## Pd$_{20}$Te$_{7}$(01-12) deposited on magnesium heptaboride (010)
r2SCAN+rVV10 results
remark: this method failed a lab check: work of separation
work of separation: 2.77 J m⁻²

## Co$_{4}$AuSe$_{8}$ in F-43m
DFT-r2SCAN results
number of electrons in occupied 3d states per Co atom: 7.7
occupied Co 3d band centre relative to E$_{F}$: -1.69 eV
number of electrons in occupied 5d states per Au atom: 9.4
occupied Au 5d band centre relative to E$_{F}$: -4.56 eV
number of electrons in occupied 4p states per Se atom: 4.4
occupied Se 4p band centre relative to E$_{F}$: -3.57 eV

## zirconium silicon selenide (001) contact on lead metaantimonate (10-12)
r2SCAN+rVV10 with HSE06 band edges results
remark: this method failed a lab check: a barrier's change between two metals on one substrate
Schottky barrier Φ$_{n}$: 0.54 eV
Schottky barrier Φ$_{p}$: 2.67 eV

## Sc$_{2}$Ni$_{8}$AlIn in Immm
vdW-DF3-opt1 results
volume: 13.5 A^3/atom